{"compound": "NaCaP", "space_group": "P4/nmm", "method": "DFT-PBEsol", "volume [Å³ per atom]": 22.4}